DFT results

YZrIn (I4mm) / r²SCAN / volume of the unit cell (Z = 2) 153.6 Å³
tetragonal bismuth oxytelluride (Bi2O2Te) (#139) / r2SCANh / volume of the unit cell (10 atoms) 201.4 Å³
hexagonal molybdenum monocarbide (MoC) (#194) / GGA-PBEsol / volume of the unit cell (Z = 2) 47.09 Å³
orthorhombic silver gallium telluride (AgGaTe2) (#46) / r²SCAN / volume of the unit cell 992.4 Å³ / number of formula units Z 8 / volume per atom 31.01 Å³
orthorhombic CSi3 (#42) / PET-OMAD-S (machine-learned potential) / volume of the unit cell (Z = 4) 245.2 Å³
NaYSnTe3 (Imm2) / r2SCAN+rVV10 / volume of the unit cell (Z = 2) 378.1 Å³
K2NaGaI4 (P2/m) / HSE03 / volume of the unit cell (Z = 1) 324.3 Å³
chalcopyrite silver indium sulfide (#122) / HSE / volume of the unit cell (Z = 4) 397.1 Å³